Compound, Space group, Theory, Result
AlSb, F-43m, revTPSS, unit cell volume (8 atoms) 236.1 Å³
SrBaH3Br, C2/m, r2SCAN, unit cell volume (Z = 4) 478.6 Å³
AlGa2In2As5, I-4m2, PBEsol, unit cell volume 496.7 Å³; number of atoms in the cell 20
Al5CuRu4, P4/mmm, PBEsol, unit cell volume 131.3 Å³; number of formula units Z 1
IrBC, P63mc, PET-OMat-S (machine-learned potential), unit cell volume (6 atoms) 82.10 Å³
MnTcO3, R32, r2SCAN+U, "unit cell volume (hexagonal axes, 30 atoms) 340.5 Å³"
Bi2Pb3Se6, R-3m, SCAN+rVV10, unit cell volume (hexagonal axes) 952.7 Å³; number of atoms in the cell 33
CoLaSi, P4/nmm, PET-OMat-S (machine-learned potential), unit cell volume 119.5 Å³; number of formula units Z 2
Be2SrAs2, I4/mmm, HSE06, unit cell volume (Z = 2) 184.1 Å³
InAlGaP3, Cm, PET-OMAD-S+D3(BJ) (machine-learned potential), unit cell volume 1023 Å³; number of formula units Z 8
CaTiNbIr2, I-4m2, r2SCAN, unit cell volume 200.2 Å³; number of formula units Z 2
α-lithium orthoborate, -, r2SCAN+rVV10, unit cell volume 238.8 Å³; number of atoms in the cell 28; volume per atom 8.530 Å³